DFT results

r2SCAN meta-GGA gives Li2Ba3TaO6 (space group P-3m1) an absorption of a small sphere in water (400 to 700 nm) of 2.4 μm²/μm³ and an absorption of a small sphere in water (700 to 1350 nm) of 3.0 μm²/μm³. r2SCAN+SOC gives conduction-band electrons in AlB2-type TiB2 (space group P6/mmm) (remark: The undoped crystal's own electrons and holes change the coefficient by 10 μV/K or more up to 10²¹ per cm³ at 300 K, up to 10²¹ at 600 K and up to 10²¹ at 900 K, and the second set's often at heavier doping and lower temperature too. Those values hang on the overlap, and on giving electrons and holes the same relaxation time. r2SCAN can close a real gap) a highest power factor over relaxation time (300 K) of 9.0 ×10¹⁰ W/(m K² s), a highest power factor over relaxation time (600 K) of 35 ×10¹⁰ W/(m K² s) and a highest power factor over relaxation time (900 K) of 68 ×10¹⁰ W/(m K² s). HSE06 with r2SCAN's spin-orbit shift predicts that a bilayer with gallium(II) sulfide on top of tin selenide has a theoretical lower sheet's gap of 1.51 eV and a theoretical upper sheet's gap of 3.30 eV. r2SCAN+U+rVV10 gives RbKCoBr4 (space group P21/m) a quadrupole coupling size (K) of 1.49 MHz, a highest NQR line (K) of 0.783 MHz, a field gradient Vzz (Co) of 0.95 ×10²¹ V/m², a field gradient's asymmetry (Co) of 0.34, a quadrupole coupling size (Co) of 9.64 MHz and a highest NQR line (Co) of 2.04 MHz. In the lab, Ni3Sb (δ, Pmmn) shows a formation enthalpy of -75.3 kJ/mol, or -0.195 eV/atom. GGA-PBEsol gives Ni3Sb (space group Pm-3m) a formation energy of -0.18 eV/atom. r2SCAN+rVV10 gives a random solid solution of CdGeAs1.5P0.5 (space group I-42d) a volume of 24.2 Å³/atom. r2SCAN meta-GGA gives the (001) face of SmMg2H7 (space group P4_12_12) (top layer H, then a half-occupied layer of H, Mg and SmH3, from the bulk band edges) (remark: 4f levels left out) a surface ionization energy of 6.04 eV. r2SCAN meta-GGA predicts that In2Ga4Al (space group Cmmm) has a density of 6.32 g/cm³.